Crystal & Space group & Theory & Result \\
\hline
LaPdGe & I4$_{1}$md & DFT (PBEsol) & unit cell volume 269.2 Å³; number of formula units Z 4 \\
stibnite antimony sulfide & Pnma & r2SCAN+rVV10 & unit cell volume 494.4 Å³; number of formula units Z 4 \\
Cs2KHgBr5 & Cmc21 & r2SCAN+rVV10 & cell volume V (Z = 4) 1347 Å³ \\
GdSeF & P4/nmm & DFT (PBEsol) & volume of the unit cell 106.5 Å³; number of atoms in the cell 6 \\